DFT results

With r2SCAN with HSE06 band edges, we obtain for Ni on In's site in delafossite AgInO2 (space group R-3m) a unpaired electrons (charge +1) of 0.00, a unpaired electrons (charge 0) of 1 and a unpaired electrons (charge -1) of 2.
Calculations on interstitial Li (Liᵢ) in zircon-type ScPO₄ (space group I4₁/amd, #141) with r2SCAN with HSE06 band edges (remark: further charges may be stable) yield a unpaired electrons (charge +1) of 0.00 and a unpaired electrons (charge 0) of 1.
Calculations on an Al-site vacancy (V_{Al}) in Ga₂AlN₃ (space group Imm2, #44) with r2SCAN with HSE06 band edges yield a unpaired electrons (charge +3) of 0.00, a unpaired electrons (charge +1) of 0.00, a unpaired electrons (charge 0) of 3, a unpaired electrons (charge -1) of 2, a unpaired electrons (charge -2) of 1 and a unpaired electrons (charge -3) of 0.00.
With r2SCAN with HSE06 band edges, we obtain for Ca on the Li site (Ca_{Li}) in Li₂CaGeO₄ (space group I-42m, #121) a unpaired electrons (charge +1) of 0.00, a unpaired electrons (charge 0) of 1 and a unpaired electrons (charge -1) of 0.00.
With r2SCAN+rVV10 with HSE06 band edges, we obtain for Al on Hf's site in HfS2 (space group R-3m) (remark: further charges may be stable) a unpaired electrons (charge 0) of 1 and a unpaired electrons (charge -1) of 0.00.
Calculations on a N substitutional on O (N_{O}) in krieselite (Al₂GeO₄F₂) (4c site (0.25, 0.25, 0.96)) with r2SCAN with HSE06 band edges (remark: further charges may be stable) yield a unpaired electrons (charge 0) of 1 and a unpaired electrons (charge -1) of 0.00.
Calculations on an O-site vacancy (V_{O}) in Sr₆YAl(BO₃)₆ (space group R-3, #148) (site (0.01, 0.26, 0.2), multiplicity 18, Wyckoff letter f) with r2SCAN with HSE06 band edges yield a unpaired electrons (charge +2) of 0.00, a unpaired electrons (charge 0) of 0.00, a unpaired electrons (charge -1) of 1 and a unpaired electrons (charge -2) of 0.00.
Calculations on a Re substitutional on Ti (Re_{Ti}) in rutile TiO₂ (space group P4₂/mnm, #136) with r2SCAN with HSE06 band edges yield a unpaired electrons (charge +3) of 0.00, a unpaired electrons (charge +2) of 1, a unpaired electrons (charge +1) of 2, a unpaired electrons (charge 0) of 3, a unpaired electrons (charge -1) of 2 and a unpaired electrons (charge -3) of 0.00.
Calculations on a Th-site vacancy (V_{Th}) in Ba₃ThSe₅S₂ (space group Imm2, #44) with r2SCAN+rVV10 with HSE06 band edges (remark: further charges may be stable) yield a unpaired electrons (charge -4) of 0.00.
Calculations on a Si substitutional on N (Si_{N}) in PtN₂S₂ (space group C2/m, #12) with r2SCAN+rVV10 with HSE06 band edges yield a unpaired electrons (charge +1) of 0.00, a unpaired electrons (charge 0) of 1 and a unpaired electrons (charge -1) of 0.00.
With r2SCAN+rVV10 with HSE06 band edges, we obtain for interstitial Ag (Agᵢ) in Ag₃TaS₄ (space group P-43m, #215) (remark: further charges may be stable) a unpaired electrons (charge +1) of 0.00 and a unpaired electrons (charge 0) of 1.
With r2SCAN with HSE06 band edges, we obtain for N on O's site in SrAu2O4 (space group I41/a) a unpaired electrons (charge +1) of 0.00, a unpaired electrons (charge 0) of 1 and a unpaired electrons (charge -1) of 0.00.
With r2SCAN with HSE06 band edges, we obtain for a Zr substitutional on La (Zr_{La}) in La₂SiO₅ (space group C2/c, #15) (site (0.15, 0.12, 0.83), multiplicity 8, Wyckoff letter f) a unpaired electrons (charge +1) of 0.00 and a unpaired electrons (charge 0) of 1.
With r2SCAN with HSE06 band edges, we obtain for interstitial N in ScGa7N8 (space group Cm) a unpaired electrons (charge +2) of 1, a unpaired electrons (charge +1) of 2, a unpaired electrons (charge 0) of 1 and a unpaired electrons (charge -1) of 0.00.
Calculations on Cr on Ga's site in Ga2S3 (space group Imm2) with r2SCAN with HSE06 band edges yield a unpaired electrons (charge +1) of 2, a unpaired electrons (charge 0) of 3, a unpaired electrons (charge -1) of 4 and a unpaired electrons (charge -2) of 5.
Calculations on a Sb substitutional on Ge (Sb_{Ge}) in AgCuCdGeSe₄ (space group I-4, #82) with r2SCAN+rVV10 with HSE06 band edges yield a unpaired electrons (charge +1) of 0.00 and a unpaired electrons (charge 0) of 1.
Calculations on Ge on the Ga site (Ge_{Ga}) in Ga₂GeSe (space group I-42d, #122) with r2SCAN with HSE06 band edges yield a unpaired electrons (charge +1) of 0.00 and a unpaired electrons (charge 0) of 1.
With r2SCAN with HSE06 band edges, we obtain for interstitial Hf (Hfᵢ) in ordered Hf₀.₅Ti₀.₅O₂ (space group P-1, #2) (remark: further charges may be stable) a unpaired electrons (charge +4) of 0.00 and a unpaired electrons (charge +3) of 1.
Calculations on a Sr-site vacancy (V_{Sr}) in SrY₂O₄ (space group Cmcm, #63) with r2SCAN with HSE06 band edges (remark: further charges may be stable) yield a unpaired electrons (charge +1) of 1, a unpaired electrons (charge -1) of 1 and a unpaired electrons (charge -2) of 0.00.
Calculations on a Mg-site vacancy (V_{Mg}) in MgZnTeSe (space group R3m, #160) with r2SCAN+rVV10 with HSE06 band edges (remark: further charges may be stable) yield a unpaired electrons (charge -1) of 1 and a unpaired electrons (charge -2) of 0.00.
With r2SCAN with HSE06 band edges, we obtain for a C-site vacancy (V_{C}) in 15R-SiC (Wyckoff site 3a, x = 0, y = 0, z = 0.32) a unpaired electrons (charge +2) of 0.00, a unpaired electrons (charge +1) of 1, a unpaired electrons (charge 0) of 0.00 and a unpaired electrons (charge -1) of 1.
Calculations on a Sr-site vacancy (V_{Sr}) in Sr₂Zr₇O₁₆ (space group R-3, #148) with r2SCAN with HSE06 band edges (remark: further charges may be stable) yield a unpaired electrons (charge +1) of 1 and a unpaired electrons (charge -2) of 0.00.
Calculations on Mg on the Sn site (Mg_{Sn}) in MgSn₂O₅ (space group Cmcm, #63) with r2SCAN with HSE06 band edges (remark: further charges may be stable) yield a unpaired electrons (charge 0) of 0.00, a unpaired electrons (charge -1) of 1 and a unpaired electrons (charge -2) of 0.00.
Calculations on interstitial Sr in Sr2VN3 (space group C2/c) with r2SCAN with HSE06 band edges (remark: further charges may be stable) yield a unpaired electrons (charge +2) of 0.00 and a unpaired electrons (charge +1) of 1.